Simulation summary

## CdZn5S3Te3 (space group P3m1)
PBEsol results
VRH shear modulus G: 22.74 GPa
isotropic Young's modulus in the Voigt–Reuss–Hill (VRH) scheme: 60.14 GPa
elastic modulus C$_{11}$: 85.62 GPa
elastic modulus C$_{12}$: 41.94 GPa
elastic modulus C$_{13}$: 34.90 GPa
elastic modulus C$_{33}$: 115.3 GPa

## MgNiSn3 (space group Cmmm)
r2SCAN results
interband contribution to ε$_{2}$ at 0.5 eV: 69
interband contribution to ε$_{2}$ at 0.75 eV: 43
interband contribution to ε$_{2}$ at 1 eV: 36
interband contribution to ε$_{2}$ at 1.25 eV: 33
interband contribution to ε$_{2}$ at 1.5 eV: 31
interband contribution to ε$_{2}$ at 2 eV: 24

## Cs$_{2}$KInAs$_{2}$ (space group No. 72)
r2SCAN results
r2SCAN band gap before spin-orbit correction: 1.20 eV

## amorphous Hf95La5 oxide
r2SCAN results
remark: a learned potential made the glass
static dielectric constant ε$_{0}$: 18.562

## Sc$_{7}$GaS$_{5}$ (space group No. 63)
r2SCAN results
V$_{zz}$ at the Ga nucleus: 3.28 ×10²¹ V/m²
EFG asymmetry parameter η at the Ga site: 0.73
size of the Ga NMR quadrupolar coupling C$_{Q}$: 13.6 MHz
Ga NQR frequency ν$_{NQR}$ (highest line): 7.35 MHz

## thortveitite-type In$_{2}$Si$_{2}$O$_{7}$, temperature: 300
Boltzmann equation in r2SCAN results
mean κ$_{lat}$ at T = 300 K obtained by solving the phonon Boltzmann equation with r2SCAN force constants: 9.26 W m-1 K-1
lattice thermal conductivity along the least conductive direction at 300 K (r2SCAN): 8.00 W m-1 K-1
lattice thermal conductivity anisotropy ratio κ$_{max}$/κ$_{min}$ at 300 K (BTE, r2SCAN): 1.35
mean ratio of phonon line width to phonon frequency at 300 K (DFT-BTE, r2SCAN): 1.65 %
coherence fraction κ$_{C}$/(κ$_{P}$ + κ$_{C}$) at 300 K from r2SCAN BTE calculations: 2.81 %

## Ca2CuZn2P3 (space group P63/mmc), C on P's site, site 4f at 1/3 2/3 0.07
r2SCAN with HSE06 band edges results
E(0/-) - E$_{VBM}$: 0.02 eV
E$_{CBM}$ - E(0/-): 0.87 eV

## YCd$_{4}$O(BO$_{3}$)$_{3}$ (space group No. 8)
r2SCAN results
CBM effective mass: 0.41 m_0

## In2Ga3Al3P8 (space group Pm), Zn substituting for In (site 1 of 2), 1 in 4
vdW-DF-cx results
remark: doubtful: it includes the strain energy of another functional's geometry
substitution energy: 0.39 eV

## Ca$_{2}$CrNb$_{2}$O$_{8}$ (space group No. 2)
r2SCAN+U results
hydrostatic pressure coefficient of the energy gap: -114 meV/GPa
theoretical hydrostatic deformation potential of the gap (dE_g/dlnV): 9.32 eV
theoretical a$_{V}$ (lowest direct gap): 9.32 eV
volume dependence of the magnetic moment, ∂ln m/∂ln V: 0.22
B: 81.8 GPa

## TiIrCuAl (space group F-43m)
r2SCAN results
nearest-neighbour Ir–Al distance: 2.62 angstrom
nearest-neighbour Ti–Cu distance: 2.62 angstrom
nearest-neighbour Ti–Ir distance: 2.62 angstrom

## CaPd$_{3}$Si$_{2}$ (space group No. 12)
r2SCAN results
N_3d(E$_{F}$) of Ca in states/(eV·Ca atom): 0.32
N_4d(E$_{F}$) of Pd in states/(eV·Pd atom): 0.25
N_3p(E$_{F}$) of Si in states/(eV·Si atom): 0.49

## Sc$_{4}$Cu$_{4}$Al$_{4}$InSn$_{3}$ (space group No. 71)
MACE-MPA-0 (machine-learned potential) results
transverse elastic wave velocity in the polycrystal: 2.882 km/s
θ$_{D}$^el: 363.7 K

## CaCu$_{4}$As$_{2}$ (space group No. 166)
r2SCAN results
remark: metallic, and in good metals electrons carry most of the heat
Pugh ratio (K/G): 4.09
longitudinal elastic wave velocity (v$_{l}$): 4.24 km/s
transverse elastic wave velocity v$_{t}$: 1.82 km/s
mean sound velocity v$_{m}$: 2.06 km/s
Debye temp.: 244 K
lower limit of lattice thermal conductivity: 0.69 W m-1 K-1

## HfTa2NbN4 (space group P3m1), (11-20) surface, 7.5 Å film
PBEsol results
WF: 4.13 eV

## Ru$_{2}$PdAl$_{3}$ (space group No. 65)
r2SCAN results
C44: 121 GPa
C55: 125 GPa
C66: 133 GPa

## CaCu5-type YbNi$_{5}$
r2SCAN results
reflectivity at 450 nm: 58 %
reflectivity at 550 nm: 60 %
reflectivity at 633 nm: 64 %
reflectivity at 650 nm: 64 %

## C$_{4}$H$_{10}$Cl$_{2}$N$_{6}$O$_{4}$Zn (space group No. 14)
r2SCAN+rVV10 shifted to the HSE06 gap results
refractive index (589 nm, 62° from c): 1.54
index of refraction for b-polarized light (589 nm): 1.77
principal refractive index at 589 nm (26° from a): 1.78

## RbBSe$_{3}$ (space group No. 14), hydrogen at an interstitial site
DD-RSH-CAM results
E(+/0) - E$_{VBM}$: 1.25 eV
E$_{CBM}$ - E(+/0): 2.03 eV
E(0/-) - E$_{VBM}$: 1.41 eV
E$_{CBM}$ - E(0/-): 1.87 eV

## CaPtCu (space group No. 74)
r2SCAN results
compression modulus: 112 GPa

## La$_{7}$Sn (space group No. 225)
r2SCAN results
V$_{zz}$ at the Sn nucleus: 0.00 ×10²¹ V/m²

## chalcopyrite AgInSe$_{2}$ (space group No. 122), substitutional strontium impurity at the silver site
HSE06 results
remark: further charges may be stable
E(+/0) - E$_{VBM}$: 0.92 eV
E$_{CBM}$ - E(+/0): 0.01 eV

## Ba$_{2}$RhIr (space group No. 160)
r2SCAN+rVV10 results
rhodium site moment: 0.54 Bohr magnetons
iridium site moment: 0.49 Bohr magnetons

## BaLaAu$_{2}$Zn$_{2}$ (space group No. 164)
r2SCAN results
ρ × λ (worst axis): 35.9 ×10⁻¹⁶ Ω m²

## Hf-Zn-O glass (cation ratio Hf:Zn = 70:30)
r2SCAN+rVV10 results
remark: a learned potential made the glass
average Z*(Hf): 4.91 e
average Z*(O): -2.42 e
average Z*(Zn): 2.24 e

## IrAlCu$_{2}$ (space group No. 99)
PBEsol results
V/N: 12.5 Å^3/atom

## Mg$_{2}$NiCr$_{3}$S$_{8}$ (space group No. 166), at 300 K
r2SCAN results
cubic-to-harmonic force ratio in percent at classical thermal displacements: 17
% of heat-carrying phonon scattering from 4ph processes: 8
tunnelling contribution as a percentage of thermal conductivity: 6

## AgAl2O4 (space group P21/m)
r2SCAN results
compression modulus: 124 GPa

## L12 TiPt3 (space group Pm-3m), +2% uniaxial strain along [111]
PBEsol+DMFT results
largest screened d-shell local moment in the paramagnetic phase: 0.098 Bohr magnetons
max. instantaneous d moment: 1.554 Bohr magnetons
quasiparticle mass enhancement: 1.078

## V$_{2}$O$_{4}$F (space group No. 9)
r2SCAN+U results
CBM effective mass: 2.60 m_0

## BaIrGa (space group No. 129)
r2SCAN+rVV10 results
V/N: 26.1 Å^3/atom

## TlNiFe$_{2}$Cl$_{8}$ (space group No. 8)
r2SCAN+U+rVV10 results
μ_0M_s: 0.27 T